Computed values

Calculations on tetragonal Nb2TaW3 (P4/mmm) with PBEsol yield a volume of the conventional unit cell (6 atoms) of 98.86 Å³. With r2SCAN+U, we obtain for triclinic BCu6FGe5O17 (P1) a conventional cell volume of 501.6 Å³ and a number of atoms in the cell of 30. With r2SCAN, we obtain for orthorhombic IrNiPtRuSi4 (Ima2) a volume of the conventional unit cell of 420.2 Å³ and a number of formula units Z of 4. Calculations on tetragonal C4GeSi4Sn (I-4) with PBEsol yield a conventional cell volume of 261.5 Å³ and a number of formula units Z of 2. Calculations on hexagonal CK6Se (P-6m2) with PET-MAD-S 1.6 (machine-learned potential) yield a volume of the conventional unit cell of 273.2 Å³ and a number of atoms in the cell of 8. With r2SCAN, we obtain for tetragonal SrTiO3 (I4/mcm) a conventional cell volume of 238.3 Å³ and a number of atoms in the cell of 20. With PBEsol, we obtain for cubic MgO (Fm-3m) a unit-cell volume of 74.86 Å³, a number of formula units Z of 4 and a volume per atom of 9.358 Å³. Calculations on monoclinic O12ScW4 (C2/m) with r2SCAN+U yield a volume of the unit cell of 423.0 Å³, a number of atoms in the cell of 34 and a volume per atom of 12.44 Å³. Calculations on hexagonal Mo3C2H (P6_3/mmc) with PBEsol yield a cell volume (Z = 2) of 115.9 Å³. With r2SCAN+rVV10, we obtain for CaUO4 (R-3m) a volume of the unit cell (hexagonal axes) of 226.6 Å³ and a number of atoms in the cell of 18. Calculations on rammelsbergite (As2Ni) (Pnnm) with PBEsol yield a volume of the unit cell (Z = 2) of 95.73 Å³. With revPBE, we obtain for alpha-Ge a unit cell volume (8 atoms) of 195.6 Å³ and a volume per atom of 24.45 Å³. Calculations on cubic antiperovskite Ca3NP with r2SCAN yield a volume of the conventional unit cell (Z = 1) of 103.8 Å³. Calculations on tetragonal Ba2MnO4 (I4/mmm) with r2SCAN yield a unit cell volume of 204.0 Å³, a number of formula units Z of 2 and a volume per atom of 14.57 Å³. Calculations on hexagonal Al3IrNiZnZr3 (P-6) with TPSS yield a unit-cell volume of 151.1 Å³, a number of formula units Z of 1 and a volume per atom of 16.79 Å³. Calculations on Si2Se3S (P21) with MACE-MPA-0+D3(BJ) (machine-learned potential) yield a cell volume of 306.2 Å³ and a number of formula units Z of 2. Calculations on rhombohedral Ce2NiRh3 (R-3m) with r2SCAN yield a conventional cell volume (hexagonal axes, Z = 3) of 310.0 Å³. Calculations on Cs2MgPo2 (Ibam) with r2SCAN+rVV10 yield a unit-cell volume (Z = 4) of 940.8 Å³ and a volume per atom of 47.04 Å³. Calculations on rhombohedral NpSc3Se8Tl4 (R-3m) with r2SCAN+rVV10 yield a unit-cell volume (hexagonal axes) of 1284 Å³ and a number of formula units Z of 3. With r2SCAN, we obtain for orthorhombic AuPRb (Cmce) a unit cell volume of 689.3 Å³ and a number of atoms in the cell of 24. Calculations on tetragonal LaNbO6Pb2 (I4/m) with PBEsol yield a unit cell volume (Z = 2) of 302.2 Å³. With PBEsol, we obtain for spinel CdIn2O4 (Fd-3m) a cell volume V (Z = 8) of 775.6 Å³. Calculations on GeS3 (P-3m1) with r2SCAN+rVV10 yield a unit cell volume of 173.0 Å³ and a number of atoms in the cell of 8. Calculations on tetragonal GeZn2Zr (P4/mmm) with PBE yield a unit cell volume (Z = 1) of 67.37 Å³ and a volume per atom of 16.84 Å³. With r2SCAN, we obtain for UIr2Ge2 (P4/nmm) a cell volume (Z = 2) of 179.4 Å³. Calculations on NiAlGe (P4/nmm) with SG4 yield a unit cell volume (Z = 2) of 84.83 Å³ and a volume per atom of 14.14 Å³. Calculations on orthorhombic B8C4Sc2Ti2V3W5 (Amm2) with PBEsol yield a volume of the conventional unit cell of 492.5 Å³ and a number of formula units Z of 2. With r2SCAN, we obtain for RhZr2Te6 (P-3m1) a cell volume of 267.3 Å³ and a number of formula units Z of 1. Calculations on cubic GeHfNi (F-43m) with PBE yield a unit cell volume of 202.2 Å³ and a number of atoms in the cell of 12. With PET-MAD-S 1.6 (machine-learned potential), we obtain for orthorhombic C6Ta5V (Pmmm) a cell volume (Z = 1) of 129.2 Å³. With r2SCAN, we obtain for monoclinic Be2F8LiNa3 (P2_1/c) a volume of the unit cell of 607.6 Å³ and a number of formula units Z of 4. With r2SCAN, we obtain for orthorhombic O5P2Pb2 (Immm) a cell volume V (18 atoms) of 350.5 Å³.